Simulation summary

crystal, space group, functional, result
In8IrLa2, P4/mmm, DFT-r2SCAN, highest mode slope 3.1 cm-1/GPa; highest mode Gruneisen parameter 1.17; least Gruneisen parameter of modes from 50 cm-1 1.0; bulk modulus 67 GPa
Bi2Ba5AsO, Cmc21, r2SCAN+rVV10, formation energy -1.54 eV/atom
Rh2Ga9, P21/c, DFT-r2SCAN, resistivity times mean free path along worst axis 39.5 ×10⁻¹⁶ Ω m²
WTeSe, P63mc, HSE06+D3, calculated least direct gap 1.92 eV; calculated band gap with spin-orbit coupling 0.87 eV; density 10.37 g/cm³; energy above competing phases 28 meV/atom